Computed values

DFT (r2SCAN) gives BaSr2TiO5 [Immm] a bulk elastic modulus of 116 GPa.